Simulation summary

We ran GGA-PBE on Ga4PAsSb2 (space group R3m) and found that its conventional cell volume (hexagonal axes, 24 atoms) is 625.8 Å³.
We ran r²SCAN on AlInN2 (space group P-4m2) and found that its conventional cell volume is 51.14 Å³ and its number of formula units Z is 1.
When TiO2 (space group P3221) is calculated with GGA-PBE, the conventional cell volume (9 atoms) is 180.8 Å³.
When trigonal La3O4 (space group P-3m1, trigonal) is calculated with r²SCAN, the conventional cell volume is 1113 Å³ and the number of formula units Z is 9.
When GaAlO3 (space group Pna21) is calculated with r²SCAN, the conventional cell volume is 380.4 Å³, the number of atoms in the cell is 40 and the volume per atom is 9.510 Å³.
We ran r²SCAN on Mn4Fe3Al (space group Immm) and found that its conventional cell volume (Z = 2) is 203.8 Å³.
We ran r²SCAN on monoclinic Br4S2Ti3 (space group Cm, monoclinic) and found that its conventional cell volume is 448.6 Å³ and its number of atoms in the cell is 18.
When NaCl-type CHf is calculated with AM05, the conventional cell volume (8 atoms) is 97.63 Å³.
When monoclinic MoSi4W (space group C2/m, monoclinic) is calculated with r²SCAN, the conventional cell volume is 160.7 Å³ and the number of formula units Z is 2.
We ran r2SCAN+rVV10 on hexagonal Ta2Ti (space group P63/mmc, hexagonal) and found that its conventional cell volume (Z = 4) is 221.7 Å³.
When orthorhombic Br4Cl3I (space group Imm2, orthorhombic) is calculated with PET-OMAD-S+D3(BJ) (machine-learned potential), the conventional cell volume is 445.5 Å³ and the number of formula units Z is 2.
We ran RPBE on rock-salt HoN and found that its conventional cell volume is 118.6 Å³, its number of atoms in the cell is 8 and its volume per atom is 14.82 Å³.